{"compound": "Rb2NbMnF6", "space_group": "Fm-3m", "method": "HSE06", "maximum local spin moment [μB]": 4.454}
{"compound": "orthorhombic ScBiFe₂O₆", "space_group": "Amm2", "method": "LDA", "remark": "not the ground state", "maximum local spin moment [μB]": 3.880}
{"compound": "rhombohedral W₃VCrN₅", "space_group": "R3m", "system": "at 3 gigapascals", "method": "HSE12s", "remark": "not the ground state", "maximum local spin moment [μB]": 2.606}
{"compound": "cubic Mn₂CoAl", "space_group": "F-43m", "method": "BEEF-vdW", "remark": "doubtful: the moment doesn't fit the electron count, so bands are partly filled on this k-mesh", "maximum local spin moment [μB]": 3.176}
{"compound": "rhombohedral Sc₆IrO₁₂", "space_group": "R-3", "method": "PBEsol", "maximum local spin moment [μB]": 1.268}
{"compound": "tetragonal Mn₂CuGe", "space_group": "P4/mmm", "system": "↑↑↓↓", "method": "r²SCAN", "maximum local spin moment [μB]": 3.528}
{"compound": "orthorhombic SrCu₃O₄", "space_group": "Cmmm", "system": "under uniaxial strain of -0.5% in the [010] direction", "method": "r²SCAN", "maximum local spin moment [μB]": 0.573, "strain energy [meV atom⁻¹]": 0.296, "uniaxial stress σ (positive in tension) [GPa]": -1.433}
{"compound": "triclinic manganese tungsten oxide (MnWO₄)", "space_group": "P-1", "system": "keeping the CuWO₄ lattice", "experiment": "unstrained MnWO4 (P2/c): ordered moment = 4.42 μB (for Mn)", "method": "BEEF-vdW", "maximum local spin moment [μB]": 4.372}
{"compound": "monoclinic gadolinium orthoniobate (GdNbO₄)", "space_group": "P2/c", "method": "r²SCAN", "maximum local spin moment [μB]": 6.932}
{"compound": "tetragonal Sr₂CuCrO₃S", "space_group": "P4/nmm", "method": "EV93", "maximum local spin moment [μB]": 2.745}
{"compound": "tetragonal MoGaO₄(1 1 0) surface", "space_group": "I4₁md", "system": "6.9 Å thick", "method": "r²SCAN", "maximum local spin moment [μB]": 0.898}
{"compound": "trigonal VInSbF₆", "space_group": "P3", "system": "biaxially strained by +1% in the (0001) plane", "method": "LDA", "maximum local spin moment [μB]": 2.975}